First-principles data

## KMnThSe4 in P21/m
r²SCAN+rVV10 results
potassium electric field gradient (Vzz): -1.12 ×10²¹ V/m²
(Vxx − Vyy)/Vzz at the K site: 0.82
K quadrupolar coupling constant CQ (absolute value): 1.63 MHz
highest ν_NQR(K): 0.903 MHz
manganese electric field gradient (Vzz): 5.57 ×10²¹ V/m²
(Vxx − Vyy)/Vzz at the Mn site: 0.87

## Ni2Sb2Te5 in P-6m2, no. 187
r²SCAN+rVV10 results
maximum magnetic moment on an individual atom: 0.91 μ_B
Js: 0.00 T
Fermi-level spin polarization magnitude: 0.00 %
energy of the lowest non-ferromagnetic order relative to the ferromagnetic state: -72 meV per magnetic atom

## In4N2PAs in Pmm2, no. 25, at 3 GPa
rMS-RPBEl results
V/N: 21 Å³ per atom

## IrCuMg4 in P4/mmm, no. 123, keeping the IrCuIn4 lattice
OFR2 results
mean density of states in a window of roughly ±0.2 eV centred on EF: 0.347 states/eV per atom

## m-HfO2, (V_{Hf} + V_{O}) complex
DFT-r2SCAN results
metastable E(−1/−2) - E_VBM: 0.73 eV

## Sr2VS4 in P21/m, no. 11
r²SCAN+rVV10 and HSE06 results
electronic contribution to the dielectric constant: 5.30
refractive index n: 2.30
birefringence Δn: 0.162
sub-bandgap reflectance: 0.156
electronic contribution to the polarizability: 24.3 Å³ per formula unit
highest polar LO phonon frequency: 501 cm-1

## Ti3CO2 in Fddd, no. 70
DFT-r2SCAN results
Ti 3d PDOS at EF (states/eV/Ti atom): 0.70
C 2p PDOS at EF (states/eV/C atom): 0.061
O 2p PDOS at EF (states/eV/O atom): 0.083

## NiAs-type MgTe, (11-24) face
DFT-PBEsol results
surface ionization potential (IP): 5.0 eV

## ScCl3 in R-3, no. 148
PET-OMATPES (a learned potential that was trained on r²SCAN), at its own relaxed structure and not DFT's results
heat of formation: -2.4 eV/atom
experiment: formation enthalpy = -221 kcal/mol (298 K, critical evaluation of experiments)

## Ga2AlAsTe3 in Cm, no. 8
DFT-r2SCAN results
CBM effective mass: 0.13 m0

## Pd9Pb in Cmmm, no. 65
DFT-r2SCAN results
remark: the magnetic order is undecided
maximum magnetic moment on an individual atom: 0.31 μ_B
Js: 0.00 T
Fermi-level spin polarization magnitude: 0.00 %
energy of the lowest non-ferromagnetic order relative to the ferromagnetic state: -2 meV per magnetic atom

## WC-type NbN, Ni_{Nb} defect, sublattice concentration 1/18
DFT-r2SCAN results
substitution energy: 3.7 eV

## Y3RhSn2 in Pnma
DFT-r2SCAN results
Js: 0.023 T
spin polarization at the Fermi level: 35 %

## SmAl2C2 in P-3m1
r²SCAN, for the best-conducting or the mean polarisation results
photon energy at which the interband ε2 reaches 1 for the best-conducting or the mean polarization: 1.07 eV

## W5Al in Cmmm, no. 65
DFT-r2SCAN results
free-carrier plasma frequency: 3.95 eV
root-mean-square Fermi velocity: 4.80 ×10⁵ m/s
bulk resistivity × electron mean free path: 16.1 ×10⁻¹⁶ Ω m²
lowest plasma frequency ωp: 3.16 eV
plasma frequency along the direction where it is highest: 4.46 eV
best-axis ρλ: 12.9 ×10⁻¹⁶ Ω m²

## Ga4SbAs3 in P-43m, no. 215, Sb_{Ga} defect, defect formation energy minimized over growth conditions
r²SCAN+rVV10 with HSE06 band edges results
remark: further charges may be stable
defect formation energy at the valence band maximum (q = +2): 0.95 eV
defect formation energy at the valence band maximum (q = +1): 1.27 eV
defect formation energy at the valence band maximum (q = 0): 1.87 eV

## (N2Se2S)(CF3SO3) in P21/c
r²SCAN+rVV10 results
modulus of rigidity: 10 GPa
elastic modulus (E): 25 GPa

## CuHfSnO5 in P212121
r²SCAN+rVV10 results
maximum magnetic moment on an individual atom: 0.64 μ_B
Js: 0.00 T
energy of the lowest non-ferromagnetic order relative to the ferromagnetic state: -28 meV per magnetic atom

## C16H17ClO in P-1
r²SCAN+rVV10 results
convex hull distance ΔE_hull: 146 meV atom⁻¹
cohesion energy: 4.90 eV/atom
ρ_calc: 1.43 g/cm3

## Mg3Ag5Sn in P63/mcm
DFT-r2SCAN results
small-sphere absorption in water over the 400–700 nm range: 11 μm²/μm³
small-sphere absorption in water over the 700–1350 nm range: 2.7 μm²/μm³

## C17H11Cl2N3O in P-1
r²SCAN+rVV10 results
electron density-of-states effective mass: 7.6 m0
effective density of states at the conduction band edge at 300 K: 5.2e+20 per cm³
energy of the next conduction band above the lowest one: 0.02 eV
mh: 4.2 m0
valence band DOS mass: 3.3 m0
Nv at 300 K: 1.5e+20 per cm³

## Ti2VGe6 in C222
DFT-r2SCAN results
elastic tensor component C11: 267 GPa
elastic tensor component C12: 49.8 GPa
elastic tensor component C13: 56.4 GPa
elastic tensor component C22: 267 GPa
elastic tensor component C23: 54.5 GPa
elastic tensor component C33: 343 GPa

## LiB13C2 in Imma, no. 74, T/K = 600
DFT-r2SCAN results
third- to second-order force ratio F3/F2 in percent at classical thermal displacements: 18
percent 4-phonon contribution to τ⁻¹ of heat-carrying phonons: 19
coherence contribution to lattice thermal conductivity in percent: 14

## SrAlP in Pnma, no. 62
DFT-r2SCAN results
elastic tensor component C44: 36.9 GPa
elastic tensor component C55: 42.5 GPa
elastic tensor component C66: 42.7 GPa

## Th2O(PO4)2 in Cmce
DFT-r2SCAN results
compression modulus: 132 GPa

## Rb2KBiF6 in Fm-3m, no. 225, mobile holes (h⁺)
HSE06 with spin–orbit coupling results
absolute Seebeck coefficient S(T = 600 K) at doping level N = 1e+18 cm⁻³: 772 μV K⁻¹
absolute Seebeck coefficient S(T = 600 K) at doping level N = 1e+19 cm⁻³: 573 μV K⁻¹
absolute Seebeck coefficient S(T = 600 K) at doping level N = 1e+20 cm⁻³: 375 μV K⁻¹
absolute Seebeck coefficient S(T = 600 K) at doping level N = 1e+21 cm⁻³: 174 μV K⁻¹

## AgBi2Te4 in R-3m, no. 166
DFT-r2SCAN results
heat of formation: -0.2 eV/atom

## Ag12Zn3In in P4/mmm, no. 123
DFT-r2SCAN results
remark: metallic, and in good metals electrons carry most of the heat
Pugh's ductility index (B/G): 3.58
speed of sound (longitudinal): 3.76 km/s
transverse sound velocity: 1.70 km/s
average sound velocity: 1.91 km/s
ΘD: 222 K
κph,min: 0.60 W m-1 K-1

## CuPd3F9 in Cc, no. 9
DFT-HSE06 results
computed electronic band gap: 2.5 eV

## Sn2MoO6 in P42/mnm, no. 136
DFT-HSE06 results
V/N: 12 Å³ per atom

## In2MoO6 in P42/mnm, no. 136
DFT-r2SCAN results
per-axis rms displacement of In atoms from equilibrium at 0 K: 0.034 Å
per-axis rms displacement of Mo atoms from equilibrium at 0 K: 0.032 Å
per-axis rms displacement of O atoms from equilibrium at 0 K: 0.057 Å

## PtGa2SiS6 in P-1, no. 2
r²SCAN+rVV10 results
V/N: 21 Å³ per atom